CsO3Cl [R3m] by DFT-PBEsol (remark: without LO-TO splitting) => highest Γ-point phonon frequency 899 1/cm
ZrTi2TaN4 [P4mm] by MACE-MPA-0 (machine-learned potential) (remark: without LO-TO splitting) => highest Γ-point phonon frequency 590 1/cm
Cs3GaWO6 [P2/m] by DFT-r2SCAN (remark: without LO-TO splitting) => highest Γ-point phonon frequency 947 1/cm
RuNiAl2 [P4/mmm], at the lattice parameters of RuNiSi2 by PET-OMat-S (machine-learned potential) (remark: without LO-TO splitting) => highest Γ-point phonon frequency 430 1/cm